Simulation summary

Formula	Symmetry	Theory	Remark	Result
glassy Si<sub>0.86</sub>Al<sub>0.07</sub>Y<sub>0.07</sub>O<sub>1.55</sub>N<sub>0.25</sub>	-	a learned potential	-	volumetric mass density 2.586 g/cc; total atom concentration 72.008 atoms/nm³; average cation coordination number 4.153
amorphous Ge44Se32Te24	-	r²SCAN+rVV10	a learned potential made the glass	volumetric mass density 5.038 g/cc; Young modulus 25.659 GPa; average coordination number 2.880; mean bond length ⟨d⟩ 2.564 Å; energy of formation from the elements -0.063 eV/atom
Al<sub>4</sub>Ge<sub>3</sub> (aluminum germanide)	P-4m2, #115	DFT-r2SCAN	-	ρ<sub>calc</sub> 4.03 g/cc; decomposition energy (negative if stable) 18 meV/atom; E<sub>coh</sub> 3.70 eV/atom; DOS at the Fermi level 0.22 per eV per atom
Ga<sub>2</sub>BeGeN<sub>4</sub>	I-4, #82	r²SCAN+rVV10	-	ρ<sub>calc</sub> 5.64 g/cc; decomposition energy (negative if stable) 18 meV/atom; E<sub>coh</sub> 4.90 eV/atom